Computed values

* HfZrO4 (space group Pc), Mg on Hf's site next to a vacancy of O, an ordered alloy: HSE06 pair binding energy for (Mg_Hf–V_O)^× formed from Mg_Hf′′ + V_O^•• (positive means attraction) 1.48 eV, pair binding energy for (Mg_Hf–V_O)′ formed from Mg_Hf′′ + V_O^• (positive means attraction) 0.78 eV, pair binding energy for (Mg_Hf–V_O)′′ formed from Mg_Hf′′ + V_O^× (positive means attraction) 0.10 eV, pair binding energy for (Mg_Hf–V_O)′′′′ formed from Mg_Hf′′ + V_O′′ (positive means attraction) -0.46 eV
* triclinic MnV3(PO4)6 (space group #1): r2SCAN+U O 2p electron count per atom (filled states) 4.9, oxygen 2p band centre (filled states only, valence band top at zero) -3.94 eV
* tetragonal Hf-V-Al compound Hf2VAl (space group #123): r2SCAN+SOC MAE/V 5.99 MJ/m³, E_MCA 2.8 meV per magnetic atom, μ₀H_K 52 T, magnetic hardness parameter κ 9.56, theoretical (BH)_max 16 kJ/m³, μ₀M_spin 0.29 T
* tetragonal TcBO4 (space group #141): r2SCAN rigidity modulus 105 GPa, E-modulus 276 GPa
* Ag4CaAs2 (space group R-3m), on the lattice of Ag4CaSb2: PET-OMat-S (machine-learned potential) (remark: without LO-TO splitting) ω_max(Γ) 138 1/cm
* tetragonal NiTiTeO6 (space group #102), neutral vacancy on the O sublattice, in the oxygen-rich limit: r2SCAN+U formation energy 2.84 eV
* orthorhombic bismuth gallium iridium oxide (BiGa2IrO8) (space group #65): r2SCAN K/G 2.13, longitudinal speed of sound 6.27 km s⁻¹, transverse sound velocity 3.37 km s⁻¹, average elastic wave velocity v_m 3.76 km s⁻¹, θ_D 502 K, minimum phonon thermal conductivity 1.5 W m⁻¹ K⁻¹
* orthorhombic ZnNiCoO(PO4)2 (space group #62): r2SCAN+U electron effective mass m_n* (density of states) 4.6 m_0, effective conduction band density of states (300 K) 2.5e+20 cm⁻³, energy separation to the next conduction band of the same spin 0.00 eV, energy separation to the opposite-spin conduction band minimum 0.69 eV, hole effective mass 4.4 m_0, m*_DOS,h 3.9 m_0
* orthorhombic Sr2SiSe4 (space group #40): HSE06 calculated electronic band gap 3.43 eV
* cubic rubidium rhodium hydride (Rb3RhH6) (space group #225), ε_[110] = -0.8%, uniaxial: HSE06+BSE refractive index n at 589 nm with electron-hole interaction 2.000
* hexagonal terbium manganese copper phosphide (Tb2Mn3Cu9P7) (space group #174): r2SCAN L* (CIELAB colour) 76, a* -1, b* 3, C* 3
* amorphous Si91Ge9 oxide: r2SCAN with HSE06's shift (remark: a learned potential made the glass) calculated optical band gap (Tauc) 6.290 eV, n (λ = 633 nm) 1.471
* rhombohedral Sc8GeAs3Se4 (space group #166): r2SCAN mean atomic volume 20.6 Å^3/atom
* Pt2AuB (space group R-3m): r2SCAN 11 component of the elastic stiffness tensor in Voigt notation 246 GPa, 12 component of the elastic stiffness tensor in Voigt notation 137 GPa, 13 component of the elastic stiffness tensor in Voigt notation 184 GPa, 33 component of the elastic stiffness tensor in Voigt notation 263 GPa, 44 component of the elastic stiffness tensor in Voigt notation 91.3 GPa, 14 component of the elastic stiffness tensor in Voigt notation 33.5 GPa
* rhombohedral radium lutetium manganese oxide (Ra4LuMn3O12) (space group #166): r2SCAN+U local magnetic moment on Lu -0.03 μ_B
* HfTa2N (space group P4/nmm): r2SCAN plasma frequency 4.65 eV, root-mean-square Fermi velocity 4.61 ×10⁵ m/s, interconnect figure of merit ρλ 11.5 ×10⁻¹⁶ Ω m², minimum plasma frequency 3.80 eV, largest principal plasma frequency 5.02 eV, ρλ product along the best axis 10.2 ×10⁻¹⁶ Ω m²